First-principles data

PET-OMAD-S (machine-learned potential) run on Br5ClK2Zr [No. 107] finished: volume of the unit cell (18 atoms) = 567.9 Å³, volume per atom = 31.55 Å³
r2SCAN run on F13Na5Zr2 [No. 12] finished: unit-cell volume (Z = 2) = 528.4 Å³
PBEsol run on BiLaO6Zn2 [No. 148] finished: volume of the unit cell (hexagonal axes) = 425.1 Å³, number of atoms in the cell = 30, volume per atom = 14.17 Å³
LDA run on B20 NiSi finished: unit-cell volume = 87.51 Å³, number of atoms in the cell = 8
r2SCAN run on NaW2N3 [P63/mmc] finished: unit cell volume = 126.4 Å³, number of atoms in the cell = 12
r2SCAN+rVV10 run on Tl2BrCl [Pmn21] finished: volume of the unit cell = 249.0 Å³, number of formula units Z = 2, volume per atom = 31.12 Å³
r2SCAN run on Na4GaVN4 [I222] finished: unit cell volume (Z = 2) = 269.6 Å³
r2SCAN run on C3FeNi3Tb4 [No. 40] finished: unit cell volume = 718.1 Å³, number of atoms in the cell = 44
PET-OMat-S+D3(BJ) (machine-learned potential) run on Au3C6LiNa2 [No. 155] finished: unit cell volume (hexagonal axes) = 680.9 Å³, number of formula units Z = 3
r2SCAN+D3(BJ) run on NbS6Se4Sn4 [No. 156] finished: cell volume (Z = 1) = 352.3 Å³
PBEsol run on AuGaO2 [R-3m] finished: cell volume (hexagonal axes, Z = 3) = 143.8 Å³, volume per atom = 11.98 Å³
r2SCAN run on Al8CoIrPt4 [No. 12] finished: unit cell volume = 416.3 Å³, number of formula units Z = 2, volume per atom = 14.87 Å³
HSE06 run on AgAuCl6 [No. 148] finished: unit cell volume (hexagonal axes, Z = 3) = 607.9 Å³, volume per atom = 25.33 Å³
r2SCAN run on KAsIF3 [P-1] finished: unit cell volume (12 atoms) = 278.4 Å³
MACE-MPA-0 (machine-learned potential) run on Mn2S3 [No. 167] finished: unit cell volume (hexagonal axes, Z = 6) = 487.7 Å³, volume per atom = 16.26 Å³
PBEsol run on AsGa2Sb [No. 156] finished: volume of the unit cell = 102.3 Å³, number of formula units Z = 1